Simulation summary

TlNaCdS2 in P2/c / hybrid DFT (HSE06) / computed bandgap 2.3 eV
AgMg2GeTe4 in I-42m, tetragonal / r2SCAN+rVV10 / V_zz at the Ag nucleus 1.92 ×10²¹ V/m² / Ag quadrupolar asymmetry parameter η_Q 0.00 / V_zz at the Mg nucleus 0.16 ×10²¹ V/m² / Mg quadrupolar asymmetry parameter η_Q 0.00 / magnitude of C_Q(Mg) 0.792 MHz / highest zero-field quadrupole resonance frequency of the Mg nuclei 0.238 MHz